First-principles data

Crystal	Symmetry	System	Functional	Remark	Result
RuAgF$_5$	C2/c	-	r²SCAN	-	energy above hull 15 meV/atom; cohesive energy 3.70 eV/atom; density 4.70 g/cm³
Ga$_4$CuBa$_4$	P4$_2$/nmc	-	r²SCAN	-	nearest neighbours (Cu–Ga) 2.67 Å; nearest neighbours (Ba–Cu) 3.01 Å
CoLa$_3$Ge	P2$_1$/m	-	r²SCAN	-	bulk modulus 45 GPa
Tc$_3$FeO$_{12}$	R3c	-	r²SCAN	-	field gradient Vzz (Fe) -0.80 ×10²¹ V/m²; field gradient's asymmetry (Fe) 0.00; field gradient Vzz (Tc) -3.77 ×10²¹ V/m²; field gradient's asymmetry (Tc) 0.32; quadrupole coupling size (Tc) 11.8 MHz; highest NQR line (Tc) 1.95 MHz
MnCuLa$_2$S$_5$	Cmc2$_1$	-	HSE06	-	computed band gap 0.00 eV
CaWO$_4$(001) with a Ca$_2$Ta$_2$O$_7$(100) overlayer	-	-	r²SCAN+rVV10	-	work of separation 1.25 J/m²; shortest distance across 2.13 Å; interface dipole -0.0696 eV
Ge$_{0.96875}$Sn$_{0.03125}$/Si$_{0.28125}$Ge$_{0.71875}$ heterostructure, (001) orientation, at the in-plane lattice constant of Si$_{0.25}$Ge$_{0.75}$	-	-	HSE06 with spin–orbit coupling	-	electron barrier from the first layer into the second -0.022 eV; hole barrier from the first layer into the second 0.348 eV; computed first layer's gap 0.591 eV; computed second layer's gap 0.917 eV
Cd$_2$BiAg$_3$O$_6$	C2/m	Ag$_\text{Cd}$	r²SCAN with HSE06 band edges	-	unpaired electrons (charge 0) 1
RbTcF5	C2/c	-	r²SCAN	-	hole mass (along b) 6.5 m_e; hole mass (along a) 6.8 m_e
Y3ONS2	C2/m	Y vacancy, site 4i at 0.2 0 0.67	DD-RSH-CAM	-	transition level above valence band (-2/-3) 2.42 eV; transition level below conduction band (-2/-3) 1.39 eV
Cr$_3$Nb$_3$N	Fd$\bar{3}$m	V$_\text{Cr}^{0}$, lattice site 32e, (x, y, z) = (0.2, 0.2, 0.2), at the Cr-rich chemical potential	r²SCAN	-	unrelaxed formation energy 2.61 eV; change of net moment -0.3 μB
SnSc$_2$Te	I4$_1$/amd	-	r²SCAN+rVV10	-	colour CIELAB (L*) 72; colour CIELAB (a*) 0.00; colour CIELAB (b*) 0.00; colour CIELAB (C*) 0.00
GaMgAgSe$_3$	Cm	-	r²SCAN with spin–orbit coupling	The undoped crystal's own electrons and holes change the coefficient by 10 μV/K or more up to 10¹⁹ per cm³ at 900 K, and the second set's often at heavier doping and lower temperature too. Those values hang on the gap, and on giving electrons and holes the same relaxation time. r2SCAN usually makes a gap too narrow. HSE06 gives these bands a gap of 1.30 eV	undoped Seebeck coefficient (600 K) -404 μV/K; undoped Seebeck coefficient (900 K) -271 μV/K
Ga$_2$HgSe$_2$	R$\bar{3}$m	(0001) surface, Se-terminated, with Ga beneath, from the bulk band edges	HSE06	-	surface electron affinity 3.79 eV
Ga$_5$Y$_4$Si$_2$	P2/m	-	r²SCAN	-	plasma frequency 3.68 eV; rms Fermi velocity 4.84 ×10⁵ m/s; resistivity times mean free path 18.8 ×10⁻¹⁶ Ω m²; lowest plasma frequency 3.52 eV; highest plasma frequency 3.92 eV; resistivity times mean free path along best axis 17.5 ×10⁻¹⁶ Ω m²
Cu$_2$TiMg	P4/mmm	-	r²SCAN	-	resistivity times mean free path along worst axis 17.0 ×10⁻¹⁶ Ω m²
CaH$_4$C$_4$O$_6$	C222$_1$	-	r²SCAN	signs depend on the cell's orientation	Pockels coefficient (r41) 1.02 pm/V; Pockels coefficient (r63) 0.14 pm/V; Pockels coefficient (r52) 0.02 pm/V
CeO$_2$(111)/CsN$_3$(100) interface	-	-	r²SCAN+rVV10 with HSE06 band edges	-	valence offset (film less substrate) -0.42 eV; conduction offset (film less substrate) -2.34 eV
Al$_6$MoZr	P4/mmm	(101) surface	r²SCAN	-	surface energy 1.62 J/m²
Al$_{11}$AgO$_{17}$	Cmcm	-	r²SCAN	-	electron density of states mass 0.72 m_e; effective density of conduction states at 300 K 1.5e+19 per cm³; distance to the next conduction band 0.00 eV; hole mass 11 m_e; hole density of states mass 18 m_e; effective density of valence states at 300 K 1.8e+21 per cm³
SrBa$_5$O$_6$	C2/m	La$_\text{Sr}$, at the chemical potential limit most favorable to the defect	r²SCAN with HSE06 band edges	Its formation energy is below zero at every Fermi level, so either the crystal takes up this defect in bulk, or a competing phase that would limit it isn't listed	formation energy with Fermi level at valence band top (charge +1) -3.61 eV; formation energy with Fermi level at valence band top (charge 0) -0.13 eV
Ag12Au3Ga	P4/mmm	-	r²SCAN	-	electrons per atom (filled shells, Ga 4p) 2.6; band centre from the Fermi level (filled shells, Ga 4p) -3.40 eV
GaNi$_2$Ca	R$\bar{3}$m	-	r²SCAN	-	bulk modulus 102 GPa
V$_4$HfS$_8$	P6$_3$/mmc	-	r²SCAN	-	largest spin moment within a sphere 1.01 μB; best other order less best altermagnet -5.7 meV per magnetic atom